| formula | space group | functional | density of states effective mass for electrons [mₑ] | effective density of states in the conduction band at 300 K [cm^-3] | gap to the next-higher conduction band [eV] | m_h [mₑ] | DOS effective mass m*_DOS (holes) [mₑ] | valence band effective density of states N_v at 300 K [cm^-3] |
|---|---|---|---|---|---|---|---|---|
| CsAgGeF6 | P312 | DFT-r2SCAN | 0.64 | 1.3e+19 | 3.47 | 48 | 36 | 5.4e+21 |
| Ag5Au3S4 | P1 | DFT-r2SCAN | 0.61 | 1.2e+19 | 0.70 | 0.76 | 1.0 | 2.5e+19 |
| Cs2SnSb2 | Ibam | r2SCAN+rVV10 | 5.4 | 3.2e+20 | 0.00 | 0.92 | 0.89 | 2.1e+19 |
| RbGaHfSe3 | P2_1/m | r2SCAN+rVV10 | 1.4 | 4e+19 | 0.34 | 1.2 | 2.2 | 7.9e+19 |